First-principles data

With r²SCAN+rVV10, we obtain for ZnBe2S3 [Cmc21] a magnetic moment per formula unit of 0.00 μB.
Calculations on rhombohedral Ti6TaZn3Ga18 [R-3] with r²SCAN yield a magnetic moment of 0.00 μB/formula unit.
Calculations on Sr8O7 [Cmme] with r²SCAN+rVV10 yield a total magnetic moment of 0.00 μB per formula unit.
With r²SCAN+U, we obtain for NiB2O4 [C2/c] a magnetic moment of 0.00 μB per formula unit.